trigonal Ca₆Li₂O₁₁Sc₄ (P3̄m1); r2SCAN; bulk modulus B 114 GPa
monoclinic ordered Hg₀.₂Zn₀.₈S₀.₄Te₀.₆ (Cm); PET-OMAD-S (machine-learned potential); bulk modulus B 54 GPa
tetragonal Au₄RuSc₅ (P4/mmm); r2SCAN; bulk modulus B 123 GPa
VMnRu2 (P4/mmm); r2SCAN; bulk modulus B 222 GPa